Computed values

compound	symmetry	method	remark	result
CoCu2	#164	EAM (force field)	-	conventional cell volume (Z = 1) 34.79 Å³; volume per atom 11.60 Å³
CrZrV2O6	Ibca	DFT-r2SCAN	-	unit cell volume (80 atoms) 883.2 Å³
rutile HfO2	#136	LAK	-	volume of the unit cell 75.72 Å³; number of atoms in the cell 6
Pb3SnTe4	#221	r²SCAN+rVV10	-	cell volume V 270.0 Å³; number of atoms in the cell 8
NaCaP	#216	DFT-PBE	-	unit-cell volume (Z = 4) 312.0 Å³; volume per atom 26.00 Å³
Cs2Ru8Ir4Al7Ge3Si2	#139	r²SCAN+rVV10	-	cell volume V 840.3 Å³; number of formula units Z 2; volume per atom 16.16 Å³
Cd4O2SeS	I-4	DFT-r2SCAN	-	cell volume V 337.5 Å³; number of formula units Z 2
FeCu3C6N6	#162	DFT-PBEsol	doubtful	volume of the conventional unit cell 249.8 Å³; number of atoms in the cell 16
Zn4Cu3	#139	DFT-PBEsol	-	cell volume (Z = 2) 176.1 Å³; volume per atom 12.58 Å³
FeRuS2	#115	r²SCAN+rVV10	-	conventional cell volume (Z = 1) 69.92 Å³
Rb2PmYSe4	P2/m	r²SCAN+rVV10	-	unit cell volume 247.7 Å³; number of atoms in the cell 8
MoWPt4Si6	#6	DFT-r2SCAN	-	unit-cell volume 177.0 Å³; number of formula units Z 1; volume per atom 14.75 Å³
W7OsC8	#187	DFT-r2SCAN	-	cell volume 165.3 Å³; number of formula units Z 1
Ca2FeGaO5F	#9	r²SCAN+U	-	unit cell volume (Z = 4) 440.4 Å³
RhTaO4	#30	DFT-r2SCAN	-	cell volume (12 atoms) 132.8 Å³; volume per atom 11.07 Å³
TiOCl	#59	DFT (LDA)	-	volume of the unit cell (6 atoms) 90.94 Å³